compound, space group, theory, energy above the convex hull [meV atom⁻¹], atomization energy per atom [eV per atom], total density of states (TDOS) at EF [per eV per atom], unrenormalized Sommerfeld coefficient γ0 [mJ/(mol K²)], crystal density [g/cc]
Ca₆P₂NS, P2₁/c, r2SCAN, 91, 4.06, 0.16, 3.7, 2.46